Simulation summary

C49-TiSi2(131)/Si(111):Sb_Si, interface site, 1.3×10¹⁴/cm²; HSE06 (remark: an idealized interface; the same calculation in r2SCAN failed its lab check); shift of the electron barrier (doped less clean) -0.20 eV
C54-TiSi2(111)//Si(001) interface, Al on Si site, 1.12×10¹⁴/cm²; r2SCAN (remark: an idealized interface; this method failed its lab check); shift of the electron barrier (doped less clean) 0.03 eV
W impurity at the Ni site of the NiSi(100)/Si(111) heterointerface, 1.3×10¹⁴/cm²; r2SCAN (remark: an idealized interface; this method failed its lab check); shift of the electron barrier (doped less clean) -0.01 eV